Computed values

Compound & Symmetry & Method & Result \\
\hline
MnO(SO4) & P-1 & r2SCAN+U & formation energy -1.52 eV per atom \\
La$_2$Ga$_2$Ge (lanthanum gallium germanide) & Cmcm & DFT-r2SCAN & mean Bader effective charge Q$_B$ of La 1.35 e; mean Bader effective charge Q$_B$ of Ga -0.67 e; mean Bader effective charge Q$_B$ of Ge -1.36 e \\